ThTlLiCl$_6$ in P$\bar{3}$1c by r2SCAN+rVV10 → field gradient Vzz (Th) 3.56 ×10²¹ V/m², field gradient's asymmetry (Th) 0.00, quadrupole coupling size (Th) 268 MHz, highest NQR line (Th) 80.4 MHz, field gradient Vzz (Cl) -2.60 ×10²¹ V/m², field gradient's asymmetry (Cl) 0.92
Pd$_3$Bi$_2$O$_8$ in C2/m by r2SCAN → field gradient Vzz (Bi) -7.67 ×10²¹ V/m², field gradient's asymmetry (Bi) 0.49, quadrupole coupling size (Bi) 78.3 MHz, highest NQR line (Bi) 12.8 MHz
Y2MoRu5B2 in P4/mbm by r2SCAN → field gradient Vzz (B) -0.08 ×10²¹ V/m², field gradient's asymmetry (B) 0.90, quadrupole coupling size (B) 0.074 MHz, highest NQR line (B) 0.042 MHz
Ba2MgAu in Amm2 by r2SCAN → field gradient Vzz (Mg) 1.11 ×10²¹ V/m², field gradient's asymmetry (Mg) 0.96, quadrupole coupling size (Mg) 5.34 MHz, highest NQR line (Mg) 1.42 MHz